We ran r2SCAN+U on MnNiP2O7 (No. 5) and found that its free path beyond which half of the heat is carried at 300 K by the Boltzmann equation in r2SCAN+U is 4.6 nm and its share of the heat-carrying phonons' scattering that is by four-phonon collisions at 300 K by the Boltzmann equation in r2SCAN+U is 25.6 %.